Calculated properties

At the DFT-r2SCAN level, BaVO3Cl in Pnma shows a vibrational free energy F_vib at T = 50 K of 59 meV per atom, a vibrational free energy F_vib at T = 100 K of 56 meV per atom, a vibrational free energy F_vib at T = 200 K of 42 meV per atom, a vibrational free energy F_vib at T = 298 K of 20 meV per atom, a vibrational free energy F_vib at T = 600 K of -85 meV per atom and a vibrational free energy F_vib at T = 1000 K of -280 meV per atom.